Calculated properties

| formula | space group | method | result |
|---|---|---|---|
| tetragonal magnesium germanium arsenide (MgGeAs2) | #122 | PBEsol | α_V/3 (300 K) 3.590 ppm/°C; Grüneisen coefficient at a temperature of 300 K 0.392; heat capacity C_p at room temperature 92.40 J/(mol K); S_298.15 133.36 J/(mol K) |
| cubic GaHf₃ | #223 | PET-OMAD-S (machine-learned potential) | softest optical mode frequency at q = 0 (negative if unstable) 63.34 1/cm; α_V/3 (300 K) 9.973 ppm/°C; Grüneisen coefficient at a temperature of 300 K 1.544; heat capacity C_p at room temperature 98.72 J/(mol K); S_298.15 174.08 J/(mol K) |
| trigonal Ni₂AgK₃Cl₉ | #164 | r2SCAN+U | ΔE_hull 48 meV per atom; D(E_F) 0.11 per eV per atom; Sommerfeld constant without mass enhancement 3.9 mJ/(mol K²); ρ 3.10 g cm⁻³ |
| Sc4Ir3Pt | R-3m | r²SCAN | ΔE_hull 29 meV per atom; cohesive energy 6.54 eV/atom; D(E_F) 0.53 per eV per atom; Sommerfeld constant without mass enhancement 10.00 mJ/(mol K²); ρ 11.71 g cm⁻³; ΔH_f (incl. SOC) -1.121 eV/atom |